CaCu2O4 (calcium copper oxide) (I4_1/a, tetragonal)
functional: r2SCAN
remark: without LO-TO splitting
highest optical phonon frequency at Γ: 688 cm-1

Hf4SnPN2 (P-6m2)
functional: PBEsol
remark: without LO-TO splitting
highest optical phonon frequency at Γ: 516 cm-1

Cd1 Se1 Te2 Zn2 (P2, monoclinic)
functional: LDA
remark: without LO-TO splitting
highest optical phonon frequency at Γ: 212 cm-1

O4 Y2 (C2/m, monoclinic)
functional: r2SCAN
remark: without LO-TO splitting
highest optical phonon frequency at Γ: 898 cm-1

Pb4 Se3 Sn1 Te2 (R3m, rhombohedral)
functional: PET-OMAD-S (machine-learned potential)
remark: without LO-TO splitting
highest optical phonon frequency at Γ: 146 cm-1

Ti-Rh compound Ti3Rh5 (Pbam, orthorhombic)
functional: r2SCAN
remark: without LO-TO splitting
highest optical phonon frequency at Γ: 275 cm-1

ScTi3Co8 (R3m)
functional: MACE-MPA-0 (machine-learned potential)
remark: without LO-TO splitting
highest optical phonon frequency at Γ: 351 cm-1

BaCr5S8 (barium chromium sulfide) (C2/m, monoclinic)
functional: r2SCAN
remark: has imaginary modes; without LO-TO splitting
highest optical phonon frequency at Γ: 375 cm-1